* marcasite FeTe2 (Pnnm, no. 58): PBEsol net moment 0.00 μB/formula unit
* Ru2ZnBa6O12 (C2/m, no. 12): r2SCAN magnetic moment 0.00 μB per formula unit
* In9HgNi2 (P6/mmm, no. 191): r2SCAN total magnetic moment 0.00 μB/formula unit
* Au2Zr (I4/mmm, no. 139): BLYP total spin moment 0.1 μB per formula unit
* CaCsGeTe3 (P-31m, no. 162): r2SCAN+rVV10 total magnetic moment 0.00 μB/formula unit
* CaSbF6 (R-3, no. 148): r2SCAN magnetic moment per formula unit 0.00 μB
* Rh2Ru2SrCsGe2As2 (P-4m2, no. 115): r2SCAN total spin moment per formula unit 0.00 μB
* AcMgSi (P63/mmc): r2SCAN total spin moment 0.7 μB/formula unit
* Al2AcLaO6 (Fm-3m, no. 225): r2SCAN total magnetic moment per formula unit 0.00 μB
* Cu2ZnVS4 (I-4): r2SCAN (remark: another spin order may be lower) magnetic moment per formula unit 1.00 μB
* CoMgNaH6 (F-43m, no. 216): PBE total magnetic moment 0.00 μB/formula unit
* ZnCo2Hf2 (Immm, no. 71): r2SCAN (remark: the magnetic order is undecided) magnetic moment 0.00 μB per formula unit
* KSbO3 (R-3): HSE06 magnetic moment 0.00 μB per formula unit
* CoLiSi2 (Fm-3m, no. 225): r2SCAN total magnetic moment 0.00 μB/formula unit
* FeCuF6 (P21/c, no. 14): r2SCAN+U net moment 0.00 μB/formula unit
* Be2Mo2Zr (P4/mbm, no. 127): r2SCAN magnetic moment 0.00 μB per formula unit
* PbPd2Gd2 (P4/mbm, no. 127): LDA (VWN) (remark: other calculations of this phase find no net moment) total spin moment 14.11 μB/formula unit
* Cr2TiO6 (P-31m, no. 162): MS2 (remark: another spin order may be lower) magnetic moment 4.00 μB/formula unit
* PbMn2 (P63/mmc, no. 194): LDA (VWN) (remark: another spin order may be lower) total magnetic moment per formula unit 5.95 μB
* Fe3Li5F12 (P1, no. 1): r2SCAN+U (remark: the magnetic order is undecided) net magnetic moment 3.0 μB/formula unit
* ReV3 (Fm-3m, no. 225): r2SCAN (remark: the magnetic order is undecided) total magnetic moment per formula unit 0.17 μB
* UPuBr6 (P-6): r2SCAN+rVV10 (remark: the magnetic order is undecided) total magnetic moment 8.0 μB/formula unit
* GaSiSe (R-3m, no. 166): r2SCAN+rVV10 magnetic moment 0.00 μB per formula unit
* scheelite-type TcNaO4: r2SCAN total spin moment 0.00 μB/formula unit